Q: What does r2SCAN with HSE06 band edges give for a carbon atom occupying an oxygen lattice site in B6O in R-3m, no. 166 (remark: further charges may be stable)?
A: The trap level E_t − E_v (0/-1) is 2.12 eV and the trap depth E_c − E_t (0/-1) is 0.68 eV.

Task: estimate the HSE06 result for a carbon atom occupying a nitrogen lattice site in Sr3P6O6N8 in P-3, no. 147 (Wyckoff 2d, x = 1/3, y = 2/3, z = 0.58) (remark: further charges may be stable).
Answer: trap level E_t − E_v (0/-1) 1.21 eV and trap depth E_c − E_t (0/-1) 4.80 eV

Q: What does HSE06 give for Sb on Sn's site in AgSnO(PO4) in C2/c?
A: The trap level E_t − E_v (+1/-1) is 2.44 eV and the trap depth E_c − E_t (+1/-1) is 0.76 eV.

Task: estimate the DD-RSH-CAM result for phosphorus in an interstitial position in polar orthorhombic ZrO2.
Answer: trap level E_t − E_v (-1/-3) 4.66 eV and trap depth E_c − E_t (-1/-3) 1.78 eV

Q: What does r2SCAN with HSE06 band edges give for aluminum on the niobium site in Sr4AlNbO8 in P21/c, no. 14 (remark: further charges may be stable)?
A: The trap level E_t − E_v (0/-2) is 1.56 eV and the trap depth E_c − E_t (0/-2) is 3.05 eV.

Q: What does HSE06 give for a magnesium atom occupying a zinc site in a-InGaZnO4 (average over sites) (remark: this method failed its lab check; a learned potential made the glass; the carrier often lies away from the defect)?
A: The trap level E_t − E_v (+1/0) is 0.53 eV and the trap depth E_c − E_t (+1/0) is 2.16 eV.

Q: What does HSE06 give for the oxygen self-interstitial in Ba7Zr(BO3)6 in R-3, no. 148?
A: The trap level E_t − E_v (+1/0) is 0.44 eV, the trap depth E_c − E_t (+1/0) is 5.30 eV, the trap level E_t − E_v (0/-2) is 2.81 eV and the trap depth E_c − E_t (0/-2) is 2.93 eV.

Task: estimate the PBE0 result for the silicon–silicon complex (Si_B–Si_B) in zinc-blende BN.
Answer: trap level E_t − E_v (+2/+1) 4.42 eV and trap level E_t − E_v (+1/0) 4.74 eV

Q: What does PBE0 give for F on O's site next to N on O's site in rutile SnO2 in P42/mnm?
A: The trap level E_t − E_v (+1/0) is 2.28 eV.

Task: estimate the r2SCAN with HSE06 band edges result for a chromium atom occupying a gallium lattice site in Ga3AlP4 in I-42m, no. 121 (Wyckoff site 2a, x = 0, y = 0, z = 0).
Answer: trap level E_t − E_v (+1/0) 0.64 eV, trap depth E_c − E_t (+1/0) 1.65 eV, trap level E_t − E_v (0/-1) 1.35 eV, trap depth E_c − E_t (0/-1) 0.94 eV, trap level E_t − E_v (-1/-2) 2.09 eV and trap depth E_c − E_t (-1/-2) 0.19 eV

Q: What does r2SCAN with HSE06 band edges give for Sb vacancy in SrMgSbF in P4/nmm?
A: The trap level E_t − E_v (+2/+1) is 0.21 eV, the trap depth E_c − E_t (+2/+1) is 1.48 eV, the trap level E_t − E_v (+1/0) is 1.46 eV and the trap depth E_c − E_t (+1/0) is 0.23 eV.

Task: estimate the r2SCAN with HSE06 band edges result for a vacancy on the fluorine sublattice in fluorite CaF2.
Answer: trap level E_t − E_v (+1/0) 7.44 eV, trap depth E_c − E_t (+1/0) 2.01 eV, trap level E_t − E_v (0/-1) 8.55 eV and trap depth E_c − E_t (0/-1) 0.90 eV

Q: What does HSE06 give for the zirconium–oxygen complex (Zr_Hf–O_i) in HfO2 in Pca21, no. 29?
A: The trap level E_t − E_v (0/-2) is 2.36 eV and the trap depth E_c − E_t (0/-2) is 3.72 eV.

Q: What does DD-RSH-CAM give for the scandium self-interstitial in YSc3O6 in Ia-3, no. 206?
A: The trap level E_t − E_v (+3/+2) is 5.43 eV, the trap depth E_c − E_t (+3/+2) is 1.64 eV, the trap level E_t − E_v (+2/+1) is 5.70 eV, the trap depth E_c − E_t (+2/+1) is 1.36 eV, the trap level E_t − E_v (+1/0) is 6.53 eV and the trap depth E_c − E_t (+1/0) is 0.54 eV.

Q: What does HSE06 give for the molybdenum self-interstitial in β-MgMoO4 in C2/m, no. 12?
A: The trap level E_t − E_v (+5/+4) is 0.80 eV, the trap depth E_c − E_t (+5/+4) is 4.39 eV, the trap level E_t − E_v (+4/+3) is 1.46 eV and the trap depth E_c − E_t (+4/+3) is 3.73 eV.

Q: What does r2SCAN with HSE06 band edges give for a zirconium atom occupying a praseodymium lattice site in Pr5Si2O8(SeO3)3F in P-1, no. 2 (Wyck. 2i, x/a = 0.35, y/b = 0.47, z/c = 0.26) (remark: 4f levels left out)?
A: The trap level E_t − E_v (+1/-1) is 3.37 eV and the trap depth E_c − E_t (+1/-1) is 2.21 eV.

Q: What does r2SCAN with HSE06 band edges give for a chromium atom occupying a tungsten lattice site in YWN3 in C2/c, no. 15?
A: The trap level E_t − E_v (0/-1) is 2.30 eV, the trap depth E_c − E_t (0/-1) is 1.07 eV, the trap level E_t − E_v (-1/-2) is 2.78 eV and the trap depth E_c − E_t (-1/-2) is 0.59 eV.

Q: What does HSE06 give for a titanium atom occupying a niobium lattice site in rhombohedral LiNbO3 in R3c, no. 161 (remark: further charges may be stable)?
A: The trap level E_t − E_v (+3/+2) is 1.32 eV, the trap depth E_c − E_t (+3/+2) is 3.80 eV, the trap level E_t − E_v (+2/-1) is 1.39 eV and the trap depth E_c − E_t (+2/-1) is 3.74 eV.

Task: estimate the HSE06 result for a vacancy on the holmium sublattice in huntite-type HoAl3(BO3)4 (remark: 4f levels left out).
Answer: trap level E_t − E_v (-2/-3) 1.87 eV and trap depth E_c − E_t (-2/-3) 5.66 eV

Q: What does HSE06 give for an aluminum atom occupying a titanium lattice site in MgTi2O2(PO4)2 in P21/c, no. 14?
A: The trap level E_t − E_v (0/-1) is 1.95 eV and the trap depth E_c − E_t (0/-1) is 3.12 eV.

Task: estimate the r2SCAN with HSE06 band edges result for sulfur on the oxygen site in La4Si2O7S3 in I41/amd, no. 141 (8e Wyckoff site, (x, y, z) = (0, 0.25, 0.14)).
Answer: trap level E_t − E_v (0/-2) 3.63 eV and trap depth E_c − E_t (0/-2) 0.11 eV

Q: What does HSE06 give for a fluorine atom occupying an oxygen lattice site in orthorhombic Ba2SiO4 (Wyck. 4c, x/a = 0.19, y/b = 0.25, z/c = 0.43)?
A: The trap level E_t − E_v (+1/-1) is 4.84 eV and the trap depth E_c − E_t (+1/-1) is 1.59 eV.

Q: What does HSE06 give for an iron atom occupying a zinc lattice site in Cd4ZnSe5 in R3m, no. 160?
A: The trap level E_t − E_v (+1/0) is 0.16 eV and the trap depth E_c − E_t (+1/0) is 1.41 eV.

Task: estimate the HSE06 result for an aluminum atom occupying a zinc lattice site in Mg3ZnS4 in P-43m, no. 215.
Answer: trap level E_t − E_v (+1/0) 4.02 eV, trap depth E_c − E_t (+1/0) 0.08 eV, trap level E_t − E_v (0/-1) 4.07 eV and trap depth E_c − E_t (0/-1) 0.03 eV

Task: estimate the HSE06 result for a vacancy on the lithium sublattice in half-Heusler LiAlGe.
Answer: trap level E_t − E_v (0/-1) 0.02 eV and trap depth E_c − E_t (0/-1) 0.40 eV

Task: estimate the r2SCAN with HSE06 band edges result for interstitial H in β-Li3TaO4 in C2/c.
Answer: trap level E_t − E_v (+1/-1) 4.65 eV and trap depth E_c − E_t (+1/-1) 1.56 eV

Q: What does r2SCAN with HSE06 band edges give for a samarium atom occupying a potassium lattice site in K2MgH4 in I4/mmm, no. 139 (remark: 4f levels left out)?
A: The trap level E_t − E_v (+2/+1) is 3.50 eV, the trap depth E_c − E_t (+2/+1) is 1.01 eV, the trap level E_t − E_v (+1/0) is 3.90 eV and the trap depth E_c − E_t (+1/0) is 0.61 eV.

Task: estimate the r2SCAN with HSE06 band edges result for a vacancy on the oxygen sublattice in Hf2ON2 in P1, no. 1 (Wyckoff site 1a, x = 0.52, y = 0.99, z = 0.7) (remark: further charges may be stable).
Answer: trap level E_t − E_v (+2/+1) 1.73 eV, trap depth E_c − E_t (+2/+1) 1.44 eV, trap level E_t − E_v (+1/0) 2.18 eV and trap depth E_c − E_t (+1/0) 0.99 eV

Task: estimate the HSE06 result for a lanthanum atom occupying an aluminum lattice site in alpha-Al2O3.
Answer: trap level E_t − E_v (+2/+1) 0.36 eV, trap depth E_c − E_t (+2/+1) 7.74 eV, trap level E_t − E_v (+1/0) 0.78 eV and trap depth E_c − E_t (+1/0) 7.33 eV

Q: What does DD-RSH-CAM give for the tellurium self-interstitial in zincblende MgTe (remark: further charges may be stable)?
A: The trap level E_t − E_v (+3/+2) is 0.03 eV, the trap depth E_c − E_t (+3/+2) is 4.01 eV, the trap level E_t − E_v (+2/0) is 0.94 eV, the trap depth E_c − E_t (+2/0) is 3.10 eV, the trap level E_t − E_v (0/-2) is 3.47 eV and the trap depth E_c − E_t (0/-2) is 0.56 eV.

Task: estimate the HSE06 result for Mg vacancy in AgMg2InSe4 in I-42m (remark: further charges may be stable).
Answer: trap level E_t − E_v (-1/-2) 1.02 eV and trap depth E_c − E_t (-1/-2) 1.19 eV

Task: estimate the DD-RSH-CAM result for Zn on S's site in Mg2ZnS3 in Cc (site 4a at 0.38 0.08 0.13) (remark: further charges may be stable).
Answer: trap level E_t − E_v (+4/+2) 1.28 eV, trap depth E_c − E_t (+4/+2) 3.77 eV, trap level E_t − E_v (+2/+1) 2.95 eV, trap depth E_c − E_t (+2/+1) 2.10 eV, trap level E_t − E_v (+1/0) 3.25 eV and trap depth E_c − E_t (+1/0) 1.80 eV